When the (100) surface plane of AgTlI₂ (space group I4/mcm) (12.3 Å thick layer) is calculated with HSE, the surface electron affinity is 4.31 eV.

When Rb₆MnS₄ (space group P6₃mc) is calculated with r2SCAN+rVV10, the distance to the next valence band of its spin is 0.00 eV.

We ran r2SCAN+rVV10 on NaCdSb (space group Pnma) and found that its hole mass (along a) is 0.27 m_e, its hole mass (along c) is 0.73 m_e and its hole mass (along b) is 0.85 m_e.

When LaMg₂SnGe (space group I4mm) is calculated with r²SCAN, the wavelength (dip in reflectance) is 500 nm and the reflectance (dip in reflectance) is 49 %.